Fe(110) [Im-3m] with a La2SiO5(100) [P21/c] overlayer
functional: r2SCAN+rVV10
remark: this method missed its lab check
static permittivity of the film along the normal: 13.4